DFT results

When BaCu₂GaS₄ in I4̄2m, no. 121 is calculated with r2SCAN, the log moment slope with log volume is 1.39 and the hydrostatic bulk modulus is 60.3 GPa.
We ran r2SCAN on Al₂Fe₇ in P3̄m1, no. 164 and found that its log moment slope with log volume is 0.68 and its hydrostatic bulk modulus is 156 GPa.
When AlCV₃ in Cmcm, no. 63 is calculated with r2SCAN, the log moment slope with log volume is 10.1 and the hydrostatic bulk modulus is 172 GPa.
When LaNi₄Rh in Cmmm, no. 65 is calculated with r2SCAN, the log moment slope with log volume is 1.75 and the hydrostatic bulk modulus is 152 GPa.
We ran r2SCAN on AgCCoSc₂ in P4/mmm, no. 123 and found that its log moment slope with log volume is 4.12 and its hydrostatic bulk modulus is 123 GPa.
We ran r2SCAN on GaNi₃ in P6₃/mmc, no. 194 and found that its log moment slope with log volume is 1.99 and its hydrostatic bulk modulus is 200 GPa.
We ran r2SCAN on Ba₄SiZn₃ in Pmm2, no. 25 and found that its log moment slope with log volume is 3.52 and its hydrostatic bulk modulus is 23.7 GPa.
When Co₂Pt₇ in Fmmm, no. 69 is calculated with r2SCAN, the log moment slope with log volume is -0.54 and the hydrostatic bulk modulus is 237 GPa.